Simulation summary

When chromium gold selenide (CrAuSe4) (P2/m) is calculated with SevenNet-0 (machine-learned potential), the cell volume is 142.2 Å³ and the number of atoms in the cell is 6.
We ran PBEsol on intermetallic BaSrAg2Ga6 (Amm2) and found that its volume of the unit cell (20 atoms) is 430.4 Å³.
We ran r2SCAN on intermetallic VNi4Zn3 (P4/mmm) and found that its conventional cell volume is 92.56 Å³, its number of formula units Z is 1 and its volume per atom is 11.57 Å³.
We ran r²SCAN+rVV10 on potassium cerium manganese selenide (K4Ce3MnSe8) (R-3m) and found that its cell volume V (hexagonal axes, Z = 3) is 1410 Å³.
When Rb2TiI4Cl2 (I4/mmm) is calculated with r2SCAN, the unit cell volume is 682.2 Å³, the number of atoms in the cell is 18 and the volume per atom is 37.90 Å³.
When BaOs2Si2 (I4/mmm) is calculated with PBE, the unit cell volume (10 atoms) is 205.1 Å³.
When Cd2ZnS2Te (Imm2) is calculated with MACE-MPA-0 (machine-learned potential), the unit cell volume (12 atoms) is 327.5 Å³ and the volume per atom is 27.29 Å³.
We ran r2SCAN on palladium oxide (PdO2) (C2/m) and found that its cell volume (54 atoms) is 615.6 Å³.